Computed values

| formula | space group | method | unit cell volume (8 atoms) [Å³] |
|---|---|---|---|
| Te | Fmmm | vdW-DF | 285.8 |
| NaCaTa₂N₄ | P2/m, no. 10 | GGA-PBEsol | 93.74 |